Calculated properties

Q: What does r²SCAN give for ScAs3O9 (#9)?
A: The largest linear electro-optic coefficient is 2.07 pm/V, the max. electro-optic FOM (n³r) is 10.8 pm/V and the highest n³r normalized by the relative permittivity in the field direction is 1.43 pm/V.

Task: estimate the r2SCAN and r2SCAN+rVV10 result for ordered MgTe0.8S0.2 (#119).
Answer: largest linear electro-optic coefficient 0.89 pm/V, max. electro-optic FOM (n³r) 9.44 pm/V and highest n³r normalized by the relative permittivity in the field direction 1.30 pm/V

Task: estimate the r²SCAN result for defect chalcopyrite zinc thiogallate.
Answer: largest linear electro-optic coefficient 2.87 pm/V, max. electro-optic FOM (n³r) 37.1 pm/V and highest n³r normalized by the relative permittivity in the field direction 4.34 pm/V

Task: estimate the r²SCAN result for BiTeO4 (#5).
Answer: largest linear electro-optic coefficient 10.3 pm/V, max. electro-optic FOM (n³r) 124 pm/V and highest n³r normalized by the relative permittivity in the field direction 3.14 pm/V

Q: What does r²SCAN give for lanthanum heptatantalate (#188)?
A: The largest linear electro-optic coefficient is 0.39 pm/V, the max. electro-optic FOM (n³r) is 4.40 pm/V and the highest n³r normalized by the relative permittivity in the field direction is 0.13 pm/V.

Task: estimate the r²SCAN result for Sc2VO4(AsO4) (I-4m2).
Answer: largest linear electro-optic coefficient 2.47 pm/V, max. electro-optic FOM (n³r) 19.7 pm/V and highest n³r normalized by the relative permittivity in the field direction 0.97 pm/V

Q: What does r2SCAN and r2SCAN+rVV10 give for AlIn2AsSe3 (#8)?
A: The largest linear electro-optic coefficient is 6.36 pm/V, the max. electro-optic FOM (n³r) is 127 pm/V and the highest n³r normalized by the relative permittivity in the field direction is 11.0 pm/V.

Task: estimate the r²SCAN result for barium carbonate (#160).
Answer: largest linear electro-optic coefficient 2.97 pm/V, max. electro-optic FOM (n³r) 15.2 pm/V and highest n³r normalized by the relative permittivity in the field direction 1.83 pm/V

Q: What does r²SCAN give for La3AlO6 (Cmc21)?
A: The largest linear electro-optic coefficient is 1.73 pm/V, the max. electro-optic FOM (n³r) is 13.4 pm/V and the highest n³r normalized by the relative permittivity in the field direction is 0.74 pm/V.

Q: What does r²SCAN give for SnBe2GeP4 (#82)?
A: The largest linear electro-optic coefficient is 1.25 pm/V, the max. electro-optic FOM (n³r) is 38.3 pm/V and the highest n³r normalized by the relative permittivity in the field direction is 3.36 pm/V.

Task: estimate the r²SCAN result for Al4BaS7 (#31).
Answer: largest linear electro-optic coefficient 2.51 pm/V, max. electro-optic FOM (n³r) 24.4 pm/V and highest n³r normalized by the relative permittivity in the field direction 1.68 pm/V

Task: estimate the r²SCAN result for magnesium gallate (#160).
Answer: largest linear electro-optic coefficient 0.90 pm/V, max. electro-optic FOM (n³r) 6.11 pm/V and highest n³r normalized by the relative permittivity in the field direction 0.59 pm/V